Calculated properties

Compound  Space group  Case  Method  Remark  Lowest optical phonon frequency at Γ (imaginary shown as negative) [1/cm]
orthorhombic yttrium orthoaluminate  Imma, no. 74  -  vdW-DF3-opt1  -  114.6
trigonal Mn2 Pb1 S6  P-31m, no. 162  -  SevenNet-l3i5 (machine-learned potential)  not the ground state; doubtful: it relaxed to a cell whose proportions differ from the given one's by over 8%  26.63
SrHg2Ga2  P4/nmm  -  MACE-MPA-0 (machine-learned potential)  -  14.15
rhombohedral Bi1 Ga1 O3  R-3, no. 148  -  r²SCAN+D3(BJ)  -  104.6
monoclinic Hg2 Mg1 S3  Cc, no. 9  -  MACE-MPA-0 (machine-learned potential)  -  26.55
BaPd2Zn  R-3m  -  HSE06 hybrid DFT  -  52.74
Ba2Al7Sn  P-4m2  -  PET-OMat-S (machine-learned potential)  -  61.56
monoclinic ordered AlSCl0.5Br0.5  Cm, no. 8  (010) plane strained biaxially by -1.2%  HSE06+D3  -  52.51